Computed values

Task: estimate the r²SCAN+rVV10 result for aluminum oxide chloride (AlOCl) (space group Pmmn) (at 300 K).
Answer: frequency ω at which the normalized cumulative κ_L reaches 50% 73 cm⁻¹ and frequency ω at which the normalized cumulative κ_L reaches 90% 278 cm⁻¹

Q: What does DFT (r2SCAN) give for Hf30.3Ti3O66.7 glass (remark: a learned potential made the glass)?
A: The total dielectric constant (electronic + ionic) is 18.373.

Task: estimate the DFT (r2SCAN) result for a Mg11Tm3(011) slab (space group Immm).
Answer: work function 3.74 eV

Q: What does DFT (r2SCAN) give for FeLa2RhSi2 (space group P-4m2)?
A: The worst-axis resistivity scaling figure of merit ρ_0 × λ is 36.3 ×10⁻¹⁶ Ω m².

Task: estimate the r²SCAN+rVV10 result for AgC5O3NH4S (space group C2).
Answer: C11 97.8 GPa, C12 31.5 GPa, C13 32.8 GPa, C22 33.0 GPa, C23 24.3 GPa and C33 31.6 GPa

Task: estimate the r²SCAN with HSE06 band edges result for a Sn vacancy defect in wurtz-stannite CdLi2S4Sn (remark: further charges may be stable).
Answer: number of unpaired electrons in the +2 charge state 0.00, number of unpaired electrons in the +1 charge state 1, number of unpaired electrons in the 0 charge state 0.00 and number of unpaired electrons in the -2 charge state 0.00

Task: estimate the DFT (r2SCAN) result for a neutral Mg vacancy in Mg3MoN4 (space group Pmn21) (site 2a at 0 0.16 0, Mg-rich).
Answer: formation energy without structural relaxation 7.50 eV and variation of the total magnetic moment 2 μB

Q: What does DFT (r2SCAN) give for H3NO6Sr2 (space group P-62m)?
A: The ε_inf is 2.70, the ionic permittivity is 5.41, the refractive index (RI) is 1.64, the birefringence is 0.080, the reflectivity below the band gap is 0.059 and the electronic contribution to the polarizability is 11.6 Å³ per formula unit.

Task: estimate the DFT (r2SCAN) result for Ba2In6Ge3 (space group P-62m) (remark: elastically unstable).
Answer: ρ 6.29 g/cm3

Q: What does DFT (r2SCAN) give for a KLuO2(10-17) slab (space group R-3m)?
A: The surface energy γ is 0.79 J/m2.

Task: estimate the DFT (r2SCAN) result for Co6FePt (space group C2/m).
Answer: N(E_F) with SOC 0.80 per eV per atom and E_coh (SOC) 4.71 eV atom⁻¹

Q: What does hybrid DFT (HSE06) give for a melilite-type Ge2MgO7Sr2(100) slab (O termination above Sr, from the bulk band edges)?
A: The surface ionization energy is 8.50 eV.

Q: What does r²SCAN+rVV10 give for Ge2La2Se (space group R-3m)?
A: The L* (CIELAB colour) is 75, the a* (CIELAB colour) is 7, the b* value is 15 and the CIELAB chroma is 16.

Q: What does hybrid DFT (HSE06) give for KNaO4Ti (space group Cc)?
A: The calculated energy gap is 4.78 eV.

Q: What does DFT (PBEsol) give for MgNi5As2 (space group Immm)?
A: The shear modulus of elasticity is 48 GPa and the Young's modulus is 130 GPa.

Q: What does DFT (PBEsol) give for Mg3S4Se2Zn3 (space group P4mm) (remark: without LO-TO splitting)?
A: The maximum zone-center phonon frequency (no LO-TO splitting) is 338 cm⁻¹.

Task: estimate the DFT (r2SCAN) result for Sc8Cu2Zn (space group C2/m).
Answer: abs(C_Q) for Zn 1.13 MHz and highest NQR transition frequency for Zn 0.336 MHz

Q: What does DFT (r2SCAN) give for Hf2Ga3 (space group Fdd2)?
A: The C11 is 249 GPa, the C12 is 71.0 GPa, the C13 is 65.2 GPa, the C22 is 232 GPa, the C23 is 94.4 GPa and the C33 is 218 GPa.

Q: What does DFT (r2SCAN) give for Ge3Si13 (space group P1)?
A: The atomic volume is 20.6 Å³ per atom.

Q: What does MACE-MPA-0 (machine-learned potential) give for MoNbP4Ta2 (space group Pmm2)?
A: The modulus of rigidity (Hill average) is 120.2 GPa, the aggregate Young's modulus Y (VRH) is 299.2 GPa, the ν_VRH is 0.244, the longitudinal acoustic velocity (polycrystalline average) is 6.176 km s⁻¹, the speed of sound (shear waves, polycrystal) is 3.591 km s⁻¹ and the elastic Debye temperature θ_D is 480.8 K.

Q: What does hybrid DFT (HSE06) give for Zn incorporated on the Mn sublattice in Ca3MnNiO6 (space group R-3c) (1 in 4) (remark: not the ground state)?
A: The calculated width of the largest electronic gap close to E_F is 2.906 eV, the calculated occupied-unoccupied gap is 1.179 eV, the cell spin magnetic moment is 19 μB and the maximum site-projected spin moment is 2.708 μB.

Task: estimate the DFT (r2SCAN) result for CuLi4O6Ta (space group C2).
Answer: atomic volume 9.0 Å³ per atom

Task: estimate the DFT (r2SCAN) result for the (0001) surface of Zr4BeB7 (space group P-6m2).
Answer: surface energy γ 3.39 J/m2

Task: estimate the DFT (r2SCAN) result for the (10-10) surface of Zr6PtSb2 (space group P-62m).
Answer: surface energy γ 1.65 J/m2

Q: What does Boltzmann equation in PET-MAD, on a structure that the potential relaxed and DFT didn't give for La3O3Sb (space group C2/c) (temperature: 300)?
A: The mean phonon thermal conductivity κ_ph at 300 K from the Peierls-Boltzmann equation with a learned interatomic potential is 2.90 W/(m K), the κ_L along the highest-κ_L direction (BTE, MLIP, 300 K) is 3.71 W/(m K), the LTC in the most thermally resistive direction at 300 K from the phonon Boltzmann equation with MLIP force constants is 1.55 W/(m K), the highest-to-lowest directional ratio of lattice thermal conductivity κ_l at 300 K obtained by solving the BTE with a machine learning potential (MLP) is 2.40, the average isotopically pure lattice thermal conductivity at 300 K (BTE, machine-learning potential) is 2.91 W/(m K) and the mean ratio of phonon linewidth to phonon frequency at 300 K from the Boltzmann equation with MLIP force constants is 1.79 %.

Q: What does r²SCAN+U give for Bi2CuO6Ti (space group P2_1/c)?
A: The principal component of the electric field gradient at the bismuth site is 15.7 ×10²¹ V/m², the η of the EFG at Bi is 0.76, the abs(C_Q) for Bi is 160 MHz, the highest NQR transition frequency for Bi is 25.4 MHz, the principal component of the electric field gradient at the copper site is -18.1 ×10²¹ V/m² and the η of the EFG at Cu is 0.10.

Q: What does r²SCAN + SOC give for Ba4Bi2O9 (space group P-1) (remark: The undoped crystal's own electrons and holes change the coefficient by 10 μV/K or more up to 10¹⁸ per cm³ at 900 K, and the second set's often at heavier doping and lower temperature too. Those values hang on the gap, and on giving electrons and holes the same relaxation time. r2SCAN usually makes a gap too narrow; The holes are so heavy that they may hop rather than move in bands, which the calculation assumes)?
A: The thermopower S (undoped, T = 900 K) is -753 μV/K.

Task: estimate the DFT (r2SCAN) result for LiInF4 (space group Pbcn).
Answer: electron polaron coupling constant α 4.03, polaron binding energy for electrons 215 meV, effective mass of the electron polaron 1.5 m0 and average longitudinal optical (LO) phonon energy 50 meV

Q: What does HSE06 + SOC give for valence-band holes in CuP3Si2 (space group Cc)?
A: The Seebeck coefficient S at T = 900 K and doping concentration 1e+18 cm⁻³ is 523 μV/K, the Seebeck coefficient S at T = 900 K and doping concentration 1e+19 cm⁻³ is 463 μV/K, the Seebeck coefficient S at T = 900 K and doping concentration 1e+20 cm⁻³ is 268 μV/K and the Seebeck coefficient S at T = 900 K and doping concentration 1e+21 cm⁻³ is 90 μV/K.

Q: What does r²SCAN+U+rVV10 give for ClCuO2Sr2 (space group R-3m)?
A: The net spin moment is 0.00 μB/atom.

Q: What does DFT (r2SCAN) give for CoGa3Zr3 (space group C2/m)?
A: The C44 is 87.2 GPa, the C55 is 67.3 GPa, the C66 is 83.8 GPa, the C15 is -0.1 GPa, the C25 is 1.2 GPa and the C35 is 1.3 GPa.

Q: What does MS-PBEl give for Ba2Ag2In (space group Immm)?
A: The density of states within about 0.4 eV of the Fermi energy is 0.612 states/eV per atom.